Ge2TeS2 (Cc)
functional: r²SCAN+rVV10
Cv(50 K): 45.5 J/(mol K)
Cv(100 K): 77.0 J/(mol K)
Cv(200 K): 105.5 J/(mol K)
Cv(298 K): 115.0 J/(mol K)
Cv(600 K): 122.0 J/(mol K)
Cv(1000 K): 124.0 J/(mol K)